HSE06+SOC predicts that electrons in Ca2P2S6 (P21/c) has a thermopower at 600 K for a doping level of 1e+18 cm⁻³ of -733 μV/K, a thermopower at 600 K for a doping level of 1e+19 cm⁻³ of -535 μV/K, a thermopower at 600 K for a doping level of 1e+20 cm⁻³ of -339 μV/K and a thermopower at 600 K for a doping level of 1e+21 cm⁻³ of -154 μV/K.

r²SCAN+SOC predicts that conduction-band electrons in MgZnPtO₄ (Imma, #74) has a thermopower at 600 K for a doping level of 1e+18 cm⁻³ of -570 μV/K, a thermopower at 600 K for a doping level of 1e+19 cm⁻³ of -377 μV/K, a thermopower at 600 K for a doping level of 1e+20 cm⁻³ of -220 μV/K and a thermopower at 600 K for a doping level of 1e+21 cm⁻³ of -112 μV/K.

HSE06+SOC gives holes in Sr4CaS5 (I4/mmm) a thermopower at 600 K for a doping level of 1e+18 cm⁻³ of 643 μV/K, a thermopower at 600 K for a doping level of 1e+19 cm⁻³ of 446 μV/K, a thermopower at 600 K for a doping level of 1e+20 cm⁻³ of 256 μV/K and a thermopower at 600 K for a doping level of 1e+21 cm⁻³ of 107 μV/K.

HSE06+SOC predicts that conduction-band electrons in CuPt-ordered InGaAs₂ has a thermopower at 600 K for a doping level of 1e+18 cm⁻³ of -205 μV/K and a thermopower at 600 K for a doping level of 1e+19 cm⁻³ of -82 μV/K.

HSE06+SOC gives conduction-band electrons in elpasolite Rb₂NaAlF₆ (Fm-3m, #225) a thermopower at 600 K for a doping level of 1e+18 cm⁻³ of -491 μV/K, a thermopower at 600 K for a doping level of 1e+19 cm⁻³ of -296 μV/K and a thermopower at 600 K for a doping level of 1e+20 cm⁻³ of -122 μV/K.

r²SCAN+SOC gives valence-band holes in NaEr(PO₄)F (C2/m, #12) (remark: The holes are so heavy that they may hop rather than move in bands, which the calculation assumes) a thermopower at 600 K for a doping level of 1e+18 cm⁻³ of 857 μV/K, a thermopower at 600 K for a doping level of 1e+19 cm⁻³ of 658 μV/K, a thermopower at 600 K for a doping level of 1e+20 cm⁻³ of 460 μV/K and a thermopower at 600 K for a doping level of 1e+21 cm⁻³ of 263 μV/K.

HSE06+SOC gives electrons in NaSn2(PO4)3 (R-3) a thermopower at 600 K for a doping level of 1e+18 cm⁻³ of -494 μV/K, a thermopower at 600 K for a doping level of 1e+19 cm⁻³ of -299 μV/K and a thermopower at 600 K for a doping level of 1e+20 cm⁻³ of -124 μV/K.

HSE06+SOC gives valence-band holes in In₂TeSe (P-6m2, #187) a thermopower at 600 K for a doping level of 1e+18 cm⁻³ of 466 μV/K, a thermopower at 600 K for a doping level of 1e+19 cm⁻³ of 275 μV/K and a thermopower at 600 K for a doping level of 1e+20 cm⁻³ of 110 μV/K.